hexagonal SrBe3O4 in P-62c, no. 190, T = 300 K / r2SCAN / frequency below which heat is carried (50%): 191 cm-1 / frequency below which heat is carried (90%): 558 cm-1
monoclinic MnCO3 in P2/c, no. 13, T = 300 K / r2SCAN+U / frequency below which heat is carried (50%): 72 cm-1 / frequency below which heat is carried (90%): 221 cm-1
orthorhombic K2GeAs2 in Ibam, no. 72, T = 300 K / r2SCAN+rVV10 / frequency below which heat is carried (50%): 37 cm-1 / frequency below which heat is carried (90%): 143 cm-1
orthorhombic BaTa2O6 in Pbam, no. 55, T = 300 K / r2SCAN / frequency below which heat is carried (50%): 94 cm-1 / frequency below which heat is carried (90%): 348 cm-1
tetragonal LiLuF4 in I4_1/a, no. 88, T = 600 K / r2SCAN / frequency below which heat is carried (50%): 46 cm-1 / frequency below which heat is carried (90%): 235 cm-1
orthorhombic SrCa3S4 in Cmmm, no. 65, T = 600 K / r2SCAN / frequency below which heat is carried (50%): 67 cm-1 / frequency below which heat is carried (90%): 175 cm-1
PtSiSb in P21/c, at 600 K / r2SCAN / frequency below which heat is carried (50%): 61 cm-1 / frequency below which heat is carried (90%): 103 cm-1
4H-SnS2, T = 300 K / r2SCAN+rVV10 / frequency below which heat is carried (50%): 55 cm-1 / frequency below which heat is carried (90%): 131 cm-1
MgBeSn2As4 in I-4, at 300 K / r2SCAN+rVV10 / frequency below which heat is carried (50%): 40 cm-1 / frequency below which heat is carried (90%): 90 cm-1
rhombohedral AlCmO3 in R-3c, no. 167, T = 600 K / r2SCAN / frequency below which heat is carried (50%): 224 cm-1 / frequency below which heat is carried (90%): 557 cm-1
triclinic Y4Zr3O12 in P-1, no. 2, T = 300 K / r2SCAN / frequency below which heat is carried (50%): 65 cm-1 / frequency below which heat is carried (90%): 180 cm-1
CaFe2O4-type BaHo2O4, T = 300 K / r2SCAN / frequency below which heat is carried (50%): 58 cm-1 / frequency below which heat is carried (90%): 134 cm-1
monoclinic Mg3PdO2(BO3)2 in C2/m, no. 12, T = 300 K / r2SCAN / frequency below which heat is carried (50%): 121 cm-1 / frequency below which heat is carried (90%): 256 cm-1
tetragonal SrZnPF in P4/nmm, no. 129, T = 300 K / r2SCAN / frequency below which heat is carried (50%): 63 cm-1 / frequency below which heat is carried (90%): 132 cm-1
orthorhombic TmPS in Pnma, no. 62, T = 600 K / r2SCAN / frequency below which heat is carried (50%): 71 cm-1 / frequency below which heat is carried (90%): 167 cm-1
orthorhombic SrMgO2 in Pnma, no. 62, T = 600 K / r2SCAN / frequency below which heat is carried (50%): 88 cm-1 / frequency below which heat is carried (90%): 375 cm-1
Al2CTe in I-42d, at 600 K / r2SCAN / frequency below which heat is carried (50%): 65 cm-1 / frequency below which heat is carried (90%): 216 cm-1
monoclinic Ba5TeS4 in C2/m, no. 12, T = 300 K / r2SCAN+rVV10 / frequency below which heat is carried (50%): 33 cm-1 / frequency below which heat is carried (90%): 82 cm-1
monoclinic In3AsS3 in Cm, no. 8, T = 600 K / r2SCAN+rVV10 / frequency below which heat is carried (50%): 34 cm-1 / frequency below which heat is carried (90%): 87 cm-1
weberite-type Y3TaO7 in C222_1, no. 20, T = 300 K / r2SCAN / frequency below which heat is carried (50%): 60 cm-1 / frequency below which heat is carried (90%): 210 cm-1
Sr6MgRu2O12 in C2/m, at 300 K / r2SCAN / frequency below which heat is carried (50%): 53 cm-1 / frequency below which heat is carried (90%): 246 cm-1
YZnAsO in P4/nmm, at 600 K / r2SCAN / frequency below which heat is carried (50%): 72 cm-1 / frequency below which heat is carried (90%): 423 cm-1
trigonal Ba2Zn2O2TeSe in P3m1, no. 156, T = 300 K / r2SCAN / frequency below which heat is carried (50%): 46 cm-1 / frequency below which heat is carried (90%): 116 cm-1
Cu6TiMoSe8 in P-42m, at 600 K / r2SCAN / frequency below which heat is carried (50%): 31 cm-1 / frequency below which heat is carried (90%): 65 cm-1
Li2CuW2O8 in P-1, at 300 K / r2SCAN / frequency below which heat is carried (50%): 57 cm-1 / frequency below which heat is carried (90%): 237 cm-1
trigonal ZrRuI6 in P31m, no. 157, T = 300 K / r2SCAN+rVV10 / frequency below which heat is carried (50%): 31 cm-1 / frequency below which heat is carried (90%): 72 cm-1
tetragonal Ba2ZnN2 in I4/mmm, no. 139, T = 300 K / r2SCAN / frequency below which heat is carried (50%): 59 cm-1 / frequency below which heat is carried (90%): 264 cm-1
rhombohedral Sn3TeSe8 in R-3m, no. 166, T = 300 K / r2SCAN+rVV10 / frequency below which heat is carried (50%): 35 cm-1 / frequency below which heat is carried (90%): 85 cm-1
rhombohedral Mg2P2Se6 in R-3, no. 148, T = 600 K / r2SCAN+rVV10 / frequency below which heat is carried (50%): 46 cm-1 / frequency below which heat is carried (90%): 83 cm-1
orthorhombic Ba2BeP2 in Ibam, no. 72, T = 600 K / r2SCAN+rVV10 / frequency below which heat is carried (50%): 45 cm-1 / frequency below which heat is carried (90%): 111 cm-1
Ca3(BO3)As in P63/mmc, at 300 K / r2SCAN / frequency below which heat is carried (50%): 72 cm-1 / frequency below which heat is carried (90%): 195 cm-1
Ga3AlSb4 in P-43m, at 600 K / r2SCAN+rVV10 / frequency below which heat is carried (50%): 37 cm-1 / frequency below which heat is carried (90%): 72 cm-1